DFT results

We ran r2SCAN on Ni₃Pt₃Sc₂ in Pmmm, no. 47 and found that its sizes of spin moments (with spin-orbit coupling, Ni) is 0.47 μB and its net spin moment (with spin-orbit coupling) is 1.17 μB per formula unit. We ran r2SCAN with HSE06 band edges on a-SiO₂ covered by Nb₃Ba (remark: a learned potential made the glass; doubtful) and found that its hole barrier is 6.283 eV. We ran r2SCAN on YRu2 in Fd-3m and found that its mean spins with what they induce (Ru) is 0.16 μB. When AlMg₂NaSe₄ in I4̄2m, no. 121 is calculated with r2SCAN, the formation energy is -1.3 eV/atom. We ran r2SCAN+rVV10 on Sr2CuGa in R3m and found that its layer strain when freed is 1.1 %, its layer spacing in the crystal is 7.91 Å and its shortest contact between layers is 4.62 Å. We ran LDA on AlGeTe in R3̄m, no. 166 and found that its calculated smallest direct gap is 0.447 eV. We ran r2SCAN-L on RuGaF6 in R-3 and found that its calculated band gap is 0.7 eV. We ran r2SCAN on Cu₃Pd₂Pt₄ in P3m1, no. 156 and found that its interband ε2 (3 eV) is 11 and its interband ε2 (5 eV) is 4.9. We ran HSE06 with spin–orbit coupling on electrons in NH₄VO₂(SO₄)·3H₂O in P2₁, no. 4 (remark: The electrons are so heavy that they may hop rather than move in bands, which the calculation assumes) and found that its highest power factor over relaxation time (300 K) is 13 ×10¹⁰ W/(m K² s), its highest power factor over relaxation time (600 K) is 17 ×10¹⁰ W/(m K² s) and its highest power factor over relaxation time (900 K) is 16 ×10¹⁰ W/(m K² s). We ran r2SCAN on AlCuS₄Zn₂ in I4̄2m, no. 121 (at 300 kelvin) and found that its frequency below which heat is carried in 100 nm grains (50%) is 58 cm-1 and its frequency below which heat is carried in 100 nm grains (90%) is 119 cm-1. When Fe4Ge in I4/m is calculated with r2SCAN with spin–orbit coupling, the magnetic anisotropy constant is 1.56 MJ/m³, the magnetic anisotropy energy is 0.15 meV per magnetic atom, the magnetic anisotropy field is 2.0 T, the magnetic hardness parameter is 0.71, the bound on the energy product is 776 kJ/m³ and the spin magnetisation is 1.97 T. We ran r2SCAN with HSE06 band edges on Oᵢ in As₂O₉Zn₄ in P2₁/c, no. 14 (defect formation energy minimized over growth conditions) and found that its formation energy with Fermi level at valence band top (charge +1) is 1.75 eV, its formation energy with Fermi level at valence band top (charge 0) is 2.93 eV, its formation energy with Fermi level at valence band top (charge -1) is 4.73 eV and its formation energy with Fermi level at valence band top (charge -2) is 7.10 eV.